First-principles data

Crystal	Symmetry	System	Theory	Result
AuPt2Sc5	Pbam	-	DFT-r2SCAN	permittivity at 633 nm (ε1) -2.9; permittivity at 633 nm (ε2) 13
MgBe2N2	P-3m1	gap: G0W0	MPB, on r2SCAN with the gap of G0W0 from r2SCAN	shortest wavelength at which a waveguide's dispersion is anomalous 480 nm